formula	space group	theory	net moment per formula unit [μB]
CoSnTa2O8	P-421m	r2SCAN+U	0.00